Computed values

r2SCAN+rVV10 gives YBi3Te6 [P21/m] an average QTAIM charge of Y of 1.84 e, an average QTAIM charge of Bi of 0.79 e and an average QTAIM charge of Te of -0.70 e.

PET-OMAD-S (machine-learned potential) predicts that Sc3Sn2N4 [R-3m] has a frequency of the lowest Γ-point optical mode (negative values denote imaginary frequencies) of -78.65 cm^-1.

r²SCAN gives tetragonal Ba₂CuGa₄Pd₃ [#115] a barium electric field gradient (V_zz) of 0.74 ×10²¹ V/m², a η_Q(Ba) of 0.17, a magnitude of the Ba quadrupole coupling constant of 4.24 MHz, a frequency of the uppermost Ba NQR line of 2.13 MHz, a copper electric field gradient (V_zz) of 3.60 ×10²¹ V/m² and a η_Q(Cu) of 0.00.

r²SCAN predicts that triclinic FeGe₄P₄ [#1] has a hole effective mass along a direction 18° from [1−11] of 1.2 m0, a hole effective mass along a direction 12° from [111] of 2.7 m0 and a hole effective mass along a direction 11° from [10−1] of 3.3 m0.

r2SCAN with HSE06 band edges predicts that La on Hg's site in Cu2HgIn2S5 [Cm] (in the growth that favours it most) has a formation energy with the Fermi level at midgap of 1.47 eV.

r²SCAN predicts that theta-Ni₂Si has an elastic modulus c11 of 356 GPa, an elastic modulus c12 of 247 GPa, an elastic modulus c13 of 122 GPa, an elastic modulus c33 of 367 GPa and an elastic modulus c44 of 56.5 GPa.

r²SCAN predicts that Fe2Co4AlSi [R-3m] (remark: metallic, and in good metals electrons carry most of the heat) has a κ_e at 300 K (Wiedemann–Franz, PBEsol) of 120 W/(m·K), a B/G of 1.76, a P-wave velocity V_P of 7.17 km/s, a S-wave velocity V_S of 4.07 km/s, a mean sound velocity v_m of 4.53 km/s, a Debye temperature (Θ_D) of 604 K and a minimum lattice contribution to the thermal conductivity of 1.7 W/(m·K).

HSE gives a random alloy of Sc₀.₅In₁.₅O₃ [#206] a calculated band gap with SOC of 3.49 eV.

r2SCAN+rVV10 predicts that a-Zr₀.₆₁Ta₀.₃₃Nb₀.₀₆O₂.₁₉ (remark: a learned potential made the glass; this method failed its lab check; its conductivities tend to be low) has an Allen-Feldman thermal conductivity at 100 K of 0.421 W/(m·K), an Allen-Feldman thermal conductivity at 150 K of 0.593 W/(m·K), an Allen-Feldman thermal conductivity at 200 K of 0.720 W/(m·K), an Allen-Feldman thermal conductivity at 250 K of 0.811 W/(m·K), an Allen-Feldman thermal conductivity at 400 K of 0.961 W/(m·K) and an Allen-Feldman thermal conductivity at 500 K of 1.01 W/(m·K).

r2SCAN with HSE06 band edges gives a hydrogen interstitial in monoclinic Cu₂HgS₃SeSn [#8] (in the growth that favours it most) a defect formation energy at the valence band maximum (q = +1) of 0.80 eV, a defect formation energy at the valence band maximum (q = 0) of 1.42 eV and a defect formation energy at the valence band maximum (q = -1) of 2.70 eV.

r²SCAN predicts that hexagonal Cu₆Ge₂S [#189] (on the lattice of Pd6Ge2S) (remark: doubtful) has an average nearest-neighbor distance of 2.539 Å.

r²SCAN predicts that LiCuF4 [P21/c] (remark: without LO-TO splitting) has an ω_max(Γ) of 646 cm^-1.

r²SCAN predicts that tetragonal PtSi₂Y₂ [#127] has an yttrium electric field gradient (V_zz) of -0.81 ×10²¹ V/m² and a silicon electric field gradient (V_zz) of -3.51 ×10²¹ V/m².

HISS predicts that tetragonal AuTa [#129] has a D(E) averaged from about 0.2 eV below to about 0.2 eV above E_F of 0.746 states/eV per atom and an average Fermi velocity of 4.102 10⁵ m/s.

WC predicts that monoclinic Br₄F₂NbRb₂ [#12] (remark: doubtful: a missing or small moment may come from starting with too little spin, or none) has a D(E) averaged from about 0.2 eV below to about 0.2 eV above E_F of 0.481 states/eV per atom.

r²SCAN gives a (102)-oriented orthorhombic LiORb surface [#62] (Li termination above Rb) an energy of occupied surface states above the valence band maximum of 0.34 eV, a depth of empty surface states below the conduction band minimum of 1.37 eV and a mean tensile surface stress (τ_11 + τ_22)/2 of 0.4 N/m.